[DFT-r2SCAN] Ba2NiZn2 (R-3m): E_coh = 2.46 eV per atom, ρ = 5.10 g/cm³
[r2SCAN+rVV10] orthorhombic Ba3NaO2 (Cmcm, no. 63): E_coh = 4.09 eV per atom, ρ = 3.05 g/cm³
[r2SCAN+rVV10] monoclinic CeBr8 (C2/c, no. 15): E_coh = 2.73 eV per atom, ρ = 4.05 g/cm³
[DFT-r2SCAN] monoclinic SnP7 (P2_1/c, no. 14): E_coh = 3.37 eV per atom, ρ = 3.14 g/cm³, E_form (SOC) = 0.001 eV per atom
[AFQMC] trigonal AlB2P2Sb (P3m1, no. 156): E_coh = 4.344 eV per atom
[r2SCAN+rVV10] rhombohedral Pu3NpCs4Se8 (R-3m, no. 166): E_coh = 4.36 eV per atom, ρ = 6.56 g/cm³
[r2SCAN+rVV10] HgNp2I6 (P-31m): E_coh = 3.28 eV per atom, ρ = 5.59 g/cm³, E_form (SOC) = -1.063 eV per atom
[AFQMC] NaBeAs (P-6m2): E_coh = 3.019 eV per atom